Calculated properties

## Cu4Zn2Si2Se5S3 (space group No. 1)
HSE results
cell volume V: 324.6 Å³
number of formula units Z: 1
volume per atom: 20.29 Å³

## KO (space group C2/m)
r2SCAN+D4 results
cell volume V (8 atoms): 153.4 Å³

## Ti2CrN3 (space group P-3m1)
GGA-PBEsol results
cell volume V (Z = 1): 53.87 Å³

## cubic RuTe2
BEEF-vdW results
cell volume V: 274.9 Å³
number of formula units Z: 4